## Ba2F5(110) surface (Ibam), top layer F, then Ba
r2SCAN meta-GGA results
F magnetic moment (topmost sites, within atomic spheres): 0.01 Bohr magnetons

## NiAs-type NiSe(0001) surface, top layer half a plane of Se, then Ni
r2SCAN meta-GGA results
Ni magnetic moment (topmost sites, within atomic spheres): 0.92 Bohr magnetons

## BaMn2As2(101) surface (I4/mmm), top layer half a plane of Ba, then Mn
r2SCAN meta-GGA results
Mn magnetic moment (topmost sites, within atomic spheres): 4.00 Bohr magnetons

## CrP(100) surface (Pnma), top layer P, then Cr
r2SCAN meta-GGA results
Cr magnetic moment (topmost sites, within atomic spheres): 2.33 Bohr magnetons

## rutile MnF2(100) surface (P42/mnm), top layer F, then Mn
r2SCAN+U results
Mn magnetic moment (topmost sites, within atomic spheres): 4.14 Bohr magnetons

## SrRuTaO6(11-22) surface (P312), top layer O, then SrRuTaO4
r2SCAN meta-GGA results
Ru magnetic moment (topmost sites, within atomic spheres): 0.38 Bohr magnetons

## K2Na2IrO4 (P21/c), (10-2) surface, ending in K over Na
r2SCAN meta-GGA results
Ir magnetic moment (topmost sites, within atomic spheres): 1.19 Bohr magnetons

## ZnFe2(SeO3)4 (Pc), (010) surface, ending in 2 O over Se
r2SCAN+U results
Fe magnetic moment (topmost sites, within atomic spheres): 3.82 Bohr magnetons

## Ni(VO)2(PO4)2(010) surface (P21/c), top layer half a plane of O, then V
r2SCAN+U results
V magnetic moment (topmost sites, within atomic spheres): 0.66 Bohr magnetons
Ni magnetic moment (topmost sites, within atomic spheres): 1.66 Bohr magnetons

## ZrFeSi(101) surface (Pnma), top layer ZrSi, then Zr
r2SCAN meta-GGA results
Fe magnetic moment (topmost sites, within atomic spheres): 2.54 Bohr magnetons

## Ca2Co3O8(01-1) surface (P-1), top layer O, then O and CaCo
r2SCAN+U results
Co magnetic moment (topmost sites, within atomic spheres): 0.88 Bohr magnetons

## Rb2Mn(SO4)2·6H2O(010) surface (P21/c), top layer O, then H
r2SCAN+U results
Mn magnetic moment (topmost sites, within atomic spheres): 4.28 Bohr magnetons

## AgRuO3(01-12) surface (R-3), top layer O, then O
r2SCAN meta-GGA results
Ru magnetic moment (topmost sites, within atomic spheres): 0.33 Bohr magnetons

## Ag2MnCr2Se6(001) surface (C2/m), top layer half a plane of Ag, then 3 Se
r2SCAN meta-GGA results
Mn magnetic moment (topmost sites, within atomic spheres): 3.38 Bohr magnetons
Cr magnetic moment (topmost sites, within atomic spheres): 2.92 Bohr magnetons

## Sc8CoCu2(010) surface (C2/m), top layer Sc8CoCu2, then Sc8CoCu2
r2SCAN meta-GGA results
Co magnetic moment (topmost sites, within atomic spheres): 0.05 Bohr magnetons

## Ni2Si(P2O7)2(001) surface (C2/c), top layer O, then O and P
r2SCAN+U results
Ni magnetic moment (topmost sites, within atomic spheres): 1.69 Bohr magnetons

## Fe11Si (Cmmm), (100) surface, ending in Fe11Si over Fe11Si
r2SCAN meta-GGA results
Fe magnetic moment (topmost sites, within atomic spheres): 2.90 Bohr magnetons

## Cu9O2(PO4)4(OH)2(001) surface (P-1), top layer O (out of CuO), then CuO, P (out of OP), half a plane of O, half a plane of O, O (out of OP), H, Cu, Cu (out of CuO) and O
r2SCAN meta-GGA results
Cu magnetic moment (topmost sites, within atomic spheres): 0.58 Bohr magnetons

## UPdSb(10-12) surface (P63/mmc), top layer PdSb, then 2 U
r2SCAN meta-GGA results
U magnetic moment (topmost sites, within atomic spheres): 2.73 Bohr magnetons

## BaCoN3(010) surface (C2/m), top layer BaCoN3, then BaCoN3
r2SCAN meta-GGA results
Co magnetic moment (topmost sites, within atomic spheres): 0.99 Bohr magnetons

## AgZnNiF6(10-2) surface (C2/c), top layer F, then 2 F, F, AgZnNi and 2 F
r2SCAN+U results
Ni magnetic moment (topmost sites, within atomic spheres): 1.62 Bohr magnetons
Ag magnetic moment (topmost sites, within atomic spheres): 0.45 Bohr magnetons

## YMnSe3(100) surface (Pnma), top layer Se, then Y
r2SCAN meta-GGA results
Mn magnetic moment (topmost sites, within atomic spheres): 4.02 Bohr magnetons

## Fe5Si2B(101) surface (I4/mcm), top layer Fe, then Si
r2SCAN meta-GGA results
Fe magnetic moment (topmost sites, within atomic spheres): 2.83 Bohr magnetons

## UPt4Au(100) surface (F-43m), top layer half a plane of Au, then 2 Pt
r2SCAN meta-GGA results
U magnetic moment (topmost sites, within atomic spheres): 1.96 Bohr magnetons